Computed values

1. YTiAl (P4/nmm): HSE12s+SOC DOS near E_F (about ±0.2 eV) 0.782 states/eV per atom
2. Cd4SnS3Se2 (Imm2), keeping the Pb4SnS3Se2 lattice: DFT (LDA) DOS near E_F (about ±0.2 eV) 0.090 states/eV per atom
3. ordered TiS0.5Te1.5 (Pm): vdW-DF DOS near E_F (about ±0.2 eV) 0.403 states/eV per atom
4. SrAu2Ga (10-10) surface (P63/mmc), film thickness 11.7 Å: DFT-r2SCAN DOS near E_F (about ±0.2 eV) 0.530 states/eV per atom
5. LaYGaSi (F-43m): DFT-PBEsol DOS near E_F (about ±0.2 eV) 0.696 states/eV per atom, mean Fermi velocity ⟨v_F⟩ 4.202 10⁵ m/s, elastic constant C11 62.37 GPa, elastic constant C12 72.49 GPa, elastic constant C44 29.60 GPa, isotropically averaged Drude plasma energy 4.345 eV
6. Ga2Se2Te (R-3m): DFT-HSE06 DOS near E_F (about ±0.2 eV) 0.201 states/eV per atom
7. Sr2LiSi (Amm2), keeping the Sr2CuSi lattice: DFT-PBEsol DOS near E_F (about ±0.2 eV) 0.716 states/eV per atom, mean Fermi velocity ⟨v_F⟩ 2.493 10⁵ m/s, isotropically averaged Drude plasma energy 2.397 eV, direction-averaged ρλ 24.74 10⁻¹⁶ Ω m²
8. La3FeAl3Si2 (P-62m): vdW-DF3-opt1 DOS near E_F (about ±0.2 eV) 0.591 states/eV per atom
9. ScAuTe3 (Cmc21): optB88-vdW DOS near E_F (about ±0.2 eV) 0.519 states/eV per atom
10. ZrPdGe2 (P4/nmm): DFT-PBEsol DOS near E_F (about ±0.2 eV) 0.538 states/eV per atom
11. Au2InZn3 (P-4m2), keeping the Au2InAl3 lattice: DFT-HSE06 DOS near E_F (about ±0.2 eV) 0.284 states/eV per atom
12. Ge3Si2C (I-4m2), at 10 GPa: BEEF-vdW DOS near E_F (about ±0.2 eV) 0.029 states/eV per atom
13. cubic PbVO3 (Pm-3m): DFT-PBEsol DOS near E_F (about ±0.2 eV) 0.358 states/eV per atom, electron spin polarization in an energy window around E_F 16.48 %, maximum atom-resolved spin moment 0.349 Bohr magnetons
14. Ni2PdIn2 (P3m1), keeping the Ni2CuIn2 lattice: r2SCAN+rVV10 DOS near E_F (about ±0.2 eV) 0.516 states/eV per atom
15. Zn2PtAg (P4/mmm): DFT-PBEsol DOS near E_F (about ±0.2 eV) 0.218 states/eV per atom, arithmetic mean of the Voigt and Reuss shear moduli 50.08 GPa, polycrystalline Young's modulus (Hill) 134.6 GPa, elastic constant C11 250.0 GPa, elastic constant C12 79.27 GPa, elastic constant C13 121.7 GPa
16. Ba2Y2LiAg3 (I4mm), -0.5% [001] uniaxial strain: HISS DOS near E_F (about ±0.2 eV) 0.760 states/eV per atom, elastic strain energy 0.079 meV atom⁻¹, tension-positive uniaxial stress -0.261 GPa
17. ZrPd8 (I4/mmm), at 4 GPa: DFT-r2SCAN DOS near E_F (about ±0.2 eV) 0.866 states/eV per atom
18. Ca2NiAuIn4 (Amm2): DFT (LDA) DOS near E_F (about ±0.2 eV) 0.408 states/eV per atom
19. WC-type NbN (P-6m2), at 1.5 GPa: DFT-HSE06 DOS near E_F (about ±0.2 eV) 0.026 states/eV per atom
20. HfNbSn (I4/mmm): DFT-PBEsol DOS near E_F (about ±0.2 eV) 0.514 states/eV per atom, arithmetic mean of the Voigt and Reuss shear moduli 38.45 GPa, polycrystalline Young's modulus (Hill) 105.5 GPa, elastic constant C11 152.9 GPa, elastic constant C12 139.2 GPa, elastic constant C13 102.8 GPa
21. Hf4Mo (Fmmm): HSEsol DOS near E_F (about ±0.2 eV) 1.069 states/eV per atom, relative energy vs. the R-3m polymorph 147.3 meV atom⁻¹
22. Co2NiAl3 (11-20) surface (P3m1), film thickness 6.7 Å: DFT-HSE06 DOS near E_F (about ±0.2 eV) 0.243 states/eV per atom, electron spin polarization in an energy window around E_F -10.79 %, maximum atom-resolved spin moment 1.992 Bohr magnetons
23. Sr2IrPtN2 (Pmmm): DFT-PBEsol DOS near E_F (about ±0.2 eV) 0.288 states/eV per atom, arithmetic mean of the Voigt and Reuss shear moduli 54.77 GPa, polycrystalline Young's modulus (Hill) 141.9 GPa, isotropically averaged Drude plasma energy 5.132 eV, direction-averaged ρλ 15.20 10⁻¹⁶ Ω m², Hill-averaged Poisson ratio 0.296
24. HfMoZn4 (F-43m): DFT-r2SCAN DOS near E_F (about ±0.2 eV) 0.438 states/eV per atom, isotropically averaged Drude plasma energy 2.501 eV, direction-averaged ρλ 24.81 10⁻¹⁶ Ω m²